Calculated properties

With r²SCAN+U+rVV10, we obtain for Cl$_6$KNiTl (space group P$\bar{3}$1c) a theoretical band gap of 2.72 eV.

With HSE06, we obtain for H$_6$MgO$_6$Sr$_2$ (space group P2$_1$/c) a theoretical band gap of 6.39 eV.

Calculations on AgInSe$_3$Zn (space group Cm) with HSE06 yield a theoretical band gap of 0.92 eV.

With HSE06, we obtain for Ag$_2$NpRb$_2$S$_4$ (space group C2/m) a theoretical band gap of 1.87 eV.

With HSE06, we obtain for KZnBr$_3$·2H$_2$O (space group P2$_1$/c) a theoretical band gap of 5.14 eV.

With r2SCAN, we obtain for TaVSi (space group P-62m) a theoretical band gap of 0.00 eV.

Calculations on BrCr$_3$I$_6$Se (space group P3m1) with r²SCAN+U+rVV10 yield a theoretical band gap of 0.81 eV.

With r2SCAN, we obtain for ordered Hf$_{0.5}$Zr$_{0.5}$Co$_2$ (space group F$\bar{4}$3m) a theoretical band gap of 0.00 eV.

Calculations on ordered La$_4$PtSeTe$_{0.5}$S$_{1.5}$ (space group C2/m) with HSE06 yield a theoretical band gap of 0.00 eV.

With HSE06, we obtain for AcCsS$_3$Sn (space group P2$_1$/m) a theoretical band gap of 1.66 eV.

Calculations on Hf$_4$S$_5$ (space group P6$_3$/mmc) with r²SCAN+rVV10 yield a theoretical band gap of 0.00 eV.

Calculations on BaLaGaO4 (space group P212121) with DD-RSH-CAM with spin-orbit coupling yield a theoretical band gap of 6.86 eV.

Calculations on the (111) surface of L12 AgCu3 (space group Pm-3m) (8.6 Å film) with HSE06 yield a theoretical band gap of 0.00 eV.

With HISS, we obtain for AuHf$_4$Ni$_3$ (space group Pm) a theoretical band gap of 0.00 eV.

With r2SCAN, we obtain for AgInSTe (space group R3m) a theoretical band gap of 0.00 eV.

With HSE06, we obtain for O$_4$SSe$_3$Zr$_4$ (space group R3) a theoretical band gap of 3.06 eV.